Ga3InAs3Sb (Cm) / PBEsol / unit cell volume: 408.9 Å³ / number of formula units Z: 2
trigonal Zn8Se3Te5 (P3m1, #156) / Stillinger-Weber (force field) / unit cell volume: 420.3 Å³ / number of formula units Z: 1 / volume per atom: 26.27 Å³
tetragonal In3PBi2 (P4/mmm, #123) / PBEsol / unit cell volume (Z = 1): 151.4 Å³
orthorhombic YNi2Rh3 (Cmmm, #65) / PBEsol / unit cell volume: 180.0 Å³ / number of atoms in the cell: 12
B2 CoAl (Pm-3m) / LDA / unit cell volume: 21.92 Å³ / number of formula units Z: 1
LaIr3Pt2 (P6/mmm) / PBEsol+U / unit cell volume (Z = 1): 106.4 Å³
orthorhombic ScOCl (Pmmn, #59) / r2SCAN+D3(BJ) / unit cell volume (6 atoms): 110.5 Å³
cubic NaLuRuH6 (F-43m, #216) / PET-OMAD-S (machine-learned potential) / unit cell volume (Z = 4): 322.2 Å³
tetragonal MoHfCN (I-4m2, #119) / SevenNet-0 (machine-learned potential) / unit cell volume (Z = 4): 181.0 Å³ / volume per atom: 11.31 Å³
SrNb2O6 (P-31m) / BLYP / unit cell volume (Z = 1): 136.6 Å³
rhombohedral CdGa4Sb4Te (R3m, #160) / r2SCAN / unit cell volume (hexagonal axes): 899.7 Å³ / number of formula units Z: 3 / volume per atom: 29.99 Å³
rhombohedral C (R-3m, #166) / LDA / unit cell volume (hexagonal axes): 105.8 Å³ / number of atoms in the cell: 12
monoclinic Ge2BiSb3Te8 (Pm, #6) / r2SCAN+rVV10 / unit cell volume: 442.9 Å³ / number of atoms in the cell: 14
trigonal VGe2Sb (P3m1, #156) / r2SCAN+D3(BJ) / unit cell volume (Z = 3): 270.6 Å³ / volume per atom: 22.55 Å³
orthorhombic Ga2SiO5 (Pnma, #62) / PBE+D4 / unit cell volume: 367.7 Å³ / number of formula units Z: 4
monoclinic InNb3O9 (P21/m, #11) / r2SCAN+rVV10 / unit cell volume (Z = 2): 309.1 Å³ / volume per atom: 11.89 Å³
orthorhombic Pb3MgSeTe3 (Amm2, #38) / r2SCAN / unit cell volume (16 atoms): 517.7 Å³
Ca2Ga(CN2)2N (P3) / r2SCAN / unit cell volume: 1116 Å³ / number of atoms in the cell: 80 / volume per atom: 13.95 Å³
rhombohedral InAl5As6 (R3, #146) / HSE06 / unit cell volume (hexagonal axes): 852.2 Å³ / number of atoms in the cell: 36
orthorhombic Al4CO4 (Cmc21, #36) / MACE-MPA-0 (machine-learned potential) / unit cell volume (36 atoms): 453.3 Å³
hexagonal ZrSSe (P63mc, #186) / rev-vdW-DF2 / unit cell volume (Z = 2): 144.8 Å³
In6Ga2PNAs6 (P1) / PET-MAD-S 1.6 (machine-learned potential) / unit cell volume (Z = 1): 396.2 Å³
Hf3VCo2Ge3 (Amm2) / HSE12s+SOC / unit cell volume (18 atoms): 286.9 Å³ / volume per atom: 15.94 Å³
tetragonal Mg2Cd2Hg4Te7Se (I4mm, #107) / PET-OMat-S (machine-learned potential) / unit cell volume: 900.8 Å³ / number of formula units Z: 2
GeSe2S (P212121) / r2SCAN / unit cell volume: 449.1 Å³ / number of atoms in the cell: 16
rhombohedral RbBO2 (R-3c, #167) / r2SCAN / unit cell volume (hexagonal axes): 1162 Å³ / number of formula units Z: 18
monoclinic In2GaAlSbAs2P (Cm, #8) / HSE06 / unit cell volume (16 atoms): 422.5 Å³
trigonal GdYO3 (P3m1, #156) / PBEsol / unit cell volume (Z = 1): 67.83 Å³
orthorhombic BaSrPt2Pb6 (Amm2, #38) / r2SCAN / unit cell volume: 593.9 Å³ / number of atoms in the cell: 20
tetragonal Y2Cu2S5 (P42/m, #84) / PET-OMat-S (machine-learned potential) / unit cell volume: 364.4 Å³ / number of atoms in the cell: 18
cubic ScZr3C (Pm-3m, #221) / SOGGA11 / unit cell volume: 101.0 Å³ / number of atoms in the cell: 5 / volume per atom: 20.21 Å³
trigonal Mg3Pb3Se5Te (P3m1, #156) / PBEsol0+SOC / unit cell volume (Z = 1): 384.7 Å³ / volume per atom: 32.06 Å³